First-principles data

crystal	space group	theory	total spin moment per formula unit [μB]
iron(III) iodate (Fe(IO$_3$)$_3$)	P6$_3$, No. 173	DFT (r2SCAN)	0.00
Sn$_2$Li$_2$O$_5$	C2/m, No. 12	DFT (r2SCAN)	0.00
Ca2(PO4)Br	Pbcm	DFT (r2SCAN)	0.00
Cu2Sb-type manganese aluminum germanide	P4/nmm, No. 129	r2SCAN-L	1.85